First-principles data

| Crystal | Symmetry | Case | Method | Result |
|---|---|---|---|---|
| InAlN (In fraction 0.0625)–GaN heterointerface on a (0001) AlN substrate | - | - | HSE06 + SOC | conduction band lineup (GaN measured from In0.0625Al0.9375N) -0.968 eV; calculated band gap Eg of In0.0625Al0.9375N 4.974 eV; calculated band gap Eg of GaN 3.325 eV |
| YAg3Co4O12 | Im-3, no. 204 | - | HSE06 | calculated E_gap 2.60 eV |
| Mg3TiO2(BO3)2 | Pmc21, no. 26 | - | r2SCAN | bulk modulus B 147 GPa |
| Ti6O11 | P-1, no. 2 | - | r2SCAN+U | average electron effective mass 3.00 m_0 |
| CaLaIn6 | P4/mmm | - | r2SCAN | mean Bader effective charge QB of Ca 1.29 e; mean Bader effective charge QB of La 1.23 e; mean Bader effective charge QB of In -0.42 e |
| 1T-ZrSe2 | - | - | r2SCAN+rVV10 | square root of the per-axis mean-square displacement (MSD) of Zr at 0 K 0.041 angstrom; square root of the per-axis mean-square displacement (MSD) of Se at 0 K 0.042 angstrom |
| MgFeVO4 | P41, no. 76 | - | r2SCAN | Curie–Weiss θ -138 K; energy width of the spin-wave spectrum 179 meV |
| MgPdZnIn | Pmmm, no. 47 | - | r2SCAN | Mg–Pd nearest-neighbor distance 2.82 angstrom; Zn–In nearest-neighbor distance 2.82 angstrom |
| NiN2Se2 | C2/m, no. 12 | - | r2SCAN+rVV10 | hole density-of-states effective mass 2.1 m_0; effective valence band density of states (300 K) 7.5e+19 cm⁻³; splitting of the top two valence bands 0.02 eV |
| MoAs2 | C2/m | (110) surface, 9.1 Å film | r2SCAN | electronic density of states near the Fermi level (within about 0.2 eV) 0.578 states/eV per atom |
| Rb2K3AgO2Te | Pmm2, no. 25 | +1% biaxial strain parallel to (100) | PBEsol | energy relative to the unstrained structure 0.991 meV atom⁻¹; mean in-plane stress σ∥ (positive = tensile) 0.503 GPa |
| Hf6FeZn2 | P-62m | - | r2SCAN + SOC | orbital moment μL of Fe with magnetisation parallel to [120] 0.025 μB; iron orbital moment m_orb for S ∥ a 0.025 μB |